Calculations on MnRuRhGe (F-43m) with MACE-MPA-0 (machine-learned potential) yield a unit cell volume (16 atoms) of 222.0 Å³.
Calculations on LaLuCu2O2Te2 (P4mm) with DFT-PBEsol yield a unit cell volume (8 atoms) of 148.4 Å³ and a volume per atom of 18.55 Å³.
With r²SCAN+rVV10, we obtain for CaBiO2I (Cmcm) a unit cell volume (20 atoms) of 424.0 Å³ and a volume per atom of 21.20 Å³.
With DFT-PBEsol, we obtain for Ru3NiGa4 (R-3m) a unit cell volume (hexagonal axes, 24 atoms) of 314.1 Å³ and a volume per atom of 13.09 Å³.
Calculations on C22H18O8 (P-1) with r²SCAN+rVV10 yield a unit cell volume (48 atoms) of 437.8 Å³.
With PET-OMat-S (machine-learned potential), we obtain for AlVN2H (P-6m2) a unit cell volume (Z = 1) of 44.96 Å³ and a volume per atom of 8.992 Å³.
With DFT-PBEsol, we obtain for MoCo2Al (P4/mmm) a unit cell volume (4 atoms) of 48.71 Å³.
With DFT-HSE06, we obtain for Li5NBr2 (Immm) a unit cell volume (16 atoms) of 274.0 Å³.
With DFT-HSE06, we obtain for YTa2Ni2 (I4/mmm) a unit cell volume (Z = 2) of 179.6 Å³.
With DFT-PBEsol, we obtain for rock-salt HfN (Fm-3m) a unit cell volume of 91.24 Å³ and a number of formula units Z of 4.
With DFT-r2SCAN, we obtain for LiNi4O5 (C2/m) a unit cell volume of 174.6 Å³, a number of formula units Z of 2 and a volume per atom of 8.730 Å³.
With DFT (LDA), we obtain for Sb2S2Se (R-3m) a unit cell volume (hexagonal axes, 15 atoms) of 354.7 Å³.
With DFT-r2SCAN, we obtain for ordered Hf0.25Zr0.75O2 (Immm) a unit cell volume of 306.9 Å³ and a number of atoms in the cell of 24.
With DFT-r2SCAN, we obtain for scheelite-type hafnium germanate a unit cell volume (Z = 4) of 247.9 Å³.
With rigid-ion Morse (force field), we obtain for ZrGe2SiO8 (Cmmm) a unit cell volume of 239.3 Å³ and a number of formula units Z of 2.
Calculations on cubic SrHfO3 (Pm-3m) with DFT-PBEsol yield a unit cell volume of 68.55 Å³ and a number of formula units Z of 1.
With DFT-PBE, we obtain for MnAu4 (I4/m) a unit cell volume (Z = 2) of 173.0 Å³.
Calculations on NaCl-type thorium monosulfide with LAK yield a unit cell volume of 194.2 Å³, a number of formula units Z of 4 and a volume per atom of 24.27 Å³.
Calculations on Sc4C2SbP (P-6m2) with HISS yield a unit cell volume (Z = 1) of 134.7 Å³ and a volume per atom of 16.84 Å³.
With MACE-MPA-0 (machine-learned potential), we obtain for TaTiO4 (P21/c) a unit cell volume (Z = 2) of 125.9 Å³.
With r²SCAN+rVV10, we obtain for PbV2O7 (R-3) a unit cell volume (hexagonal axes, Z = 3) of 509.4 Å³.
Calculations on La3ZnO (Imma) with r²SCAN+rVV10 yield a unit cell volume (20 atoms) of 497.0 Å³.
With DFT-HSE06, we obtain for Na2ScO6Br (R-3) a unit cell volume (hexagonal axes) of 322.9 Å³ and a number of formula units Z of 3.
With DFT-r2SCAN, we obtain for BaCa3Pb8 (R32) a unit cell volume (hexagonal axes) of 1335 Å³ and a number of atoms in the cell of 36.
With DFT-r2SCAN, we obtain for Na2BeGeSe3S (P1) (remark: doubtful: two programs disagree under PBEsol) a unit cell volume (8 atoms) of 186.1 Å³.
With DFT-r2SCAN, we obtain for Cs2EuF6 (P-3m1) a unit cell volume (Z = 1) of 182.7 Å³.
With DFT-PBEsol, we obtain for ordered Cd0.5Zn0.5Ga3 (P4/mmm) a unit cell volume (8 atoms) of 142.5 Å³ and a volume per atom of 17.81 Å³.
Calculations on Tutton salt Tl2Ni(SO4)2·6H2O with r²SCAN+U yield a unit cell volume of 667.7 Å³ and a number of atoms in the cell of 62.
With DFT-PBEsol, we obtain for ZrGeSb (P4/nmm) a unit cell volume (Z = 2) of 122.9 Å³ and a volume per atom of 20.48 Å³.
Calculations on Zr2NbSiN2 (Cm) with PET-MAD-S 1.6 (machine-learned potential) yield a unit cell volume of 368.9 Å³, a number of atoms in the cell of 24 and a volume per atom of 15.37 Å³.
With PBE+D3, we obtain for In2GaAl3N6 (P31m) a unit cell volume (Z = 1) of 148.0 Å³ and a volume per atom of 12.33 Å³.
Calculations on zircon-type lutetium phosphate (I41/amd) with DFT-PBEsol yield a unit cell volume (24 atoms) of 268.4 Å³ and a volume per atom of 11.19 Å³.